Simulation summary

At the r2SCAN+U level, Ac2Cu2O5 (space group C2/m) shows a sizes of spin moments (with spin-orbit coupling, Cu) of 0.54 μB.
At the r2SCAN+rVV10 level, orthorhombic Ba-Y-Bi compound Ba2YBi2 (space group Ibam, orthorhombic) shows a sizes of spin moments (with spin-orbit coupling, Y) of 0.34 μB.
At the r²SCAN level, W2Mn2Fe2GaAl (space group P-4m2) shows a sizes of spin moments (with spin-orbit coupling, Mn) of 2.45 μB and a sizes of spin moments (with spin-orbit coupling, Fe) of 2.34 μB.
According to r2SCAN+rVV10, monoclinic sodium thallium uranium selenide (NaTlUSe3) (space group P2_1/m, monoclinic) has a sizes of spin moments (with spin-orbit coupling, U) of 1.84 μB and a net spin moment (with spin-orbit coupling) of 1.89 μB per formula unit.
At the r²SCAN level, tetragonal zirconium manganese antimonide (Zr10MnSb5) (space group I422, tetragonal) shows a sizes of spin moments (with spin-orbit coupling, Mn) of 3.62 μB.
According to r2SCAN+U+rVV10, monoclinic thallium chromium chloride (TlCr2Cl6) (space group P2_1/m, monoclinic) has a sizes of spin moments (with spin-orbit coupling, Cr) of 3.14 μB and a net spin moment (with spin-orbit coupling) of 7.00 μB per formula unit.
According to r2SCAN+rVV10, monoclinic GdIBr (space group Pm, monoclinic) has a sizes of spin moments (with spin-orbit coupling, Gd) of 7.36 μB.
At the r²SCAN level, monoclinic cerium uranium neptunium sulfide (CeU3Np2S6) (space group C2/m, monoclinic) shows a sizes of spin moments (with spin-orbit coupling, Ce) of 0.90 μB, a sizes of spin moments (with spin-orbit coupling, U) of 2.11 μB, a sizes of spin moments (with spin-orbit coupling, Np) of 3.49 μB and a net spin moment (with spin-orbit coupling) of 1.31 μB per formula unit.
At the r2SCAN+U level, orthorhombic strontium chromium tantalum oxide (Sr4CrTaO8) (space group Cmmm, orthorhombic) shows a sizes of spin moments (with spin-orbit coupling, Cr) of 2.37 μB.
At the r2SCAN+U level, monoclinic lithium tungsten oxide (Li5WO5) (space group C2/m, monoclinic) shows a sizes of spin moments (with spin-orbit coupling, W) of 0.39 μB.
According to r²SCAN, tetragonal neptunium technetium iridium phosphide (Np2TcIr3P4) (space group P-4m2, tetragonal) has a sizes of spin moments (with spin-orbit coupling, Np) of 3.39 μB.
At the r²SCAN level, cubic V-W-Mn compound VWMn4 (space group F-43m, cubic) shows a sizes of spin moments (with spin-orbit coupling, V) of 0.87 μB, a sizes of spin moments (with spin-orbit coupling, Mn) of 2.13 μB and a net spin moment (with spin-orbit coupling) of 1.06 μB per formula unit.
At the r2SCAN+rVV10 level, monoclinic potassium yttrium neptunium sulfide (K2Y2NpS6) (space group C2/m, monoclinic) shows a sizes of spin moments (with spin-orbit coupling, Np) of 2.77 μB.
According to r²SCAN, orthorhombic Nb-V-W compound Nb4VW3 (space group Pmmm, orthorhombic) has a sizes of spin moments (with spin-orbit coupling, V) of 1.38 μB.
At the r²SCAN level, orthorhombic V-Rh-Pt compound VRhPt4 (space group Cmc2_1, orthorhombic) shows a sizes of spin moments (with spin-orbit coupling, V) of 0.41 μB, a sizes of spin moments (with spin-orbit coupling, Rh) of 0.19 μB and a net spin moment (with spin-orbit coupling) of 0.06 μB per formula unit.
According to r2SCAN+U, triclinic BiNiO(AsO4) (space group P-1, triclinic) has a sizes of spin moments (with spin-orbit coupling, Ni) of 1.71 μB.